Calculations on a dilute Zr solute in Sn3Ge (space group P-4m2) with r2SCAN (remark: it replaces Sn) yield an E_sol at the solubility limit of 2.93 eV and a solute relaxation volume of 1.0 Å³ per solute atom.